First-principles data

ordered SrHf₀.₅Ti₀.₅O₃ (space group Amm2), +2% (001) biaxial strain; LDA; direction-averaged hole mass m_h (harmonic mean): 1.481 mₑ
ordered In₀.₅Al₀.₅N (space group Pmc2₁); PBE; direction-averaged hole mass m_h (harmonic mean): 0.518 mₑ